Simulation summary

crystal  symmetry  theory  computed direct gap Eg,dir [eV]
Pd₂Cl₅F₃  Cm, No. 8  TASK  0.459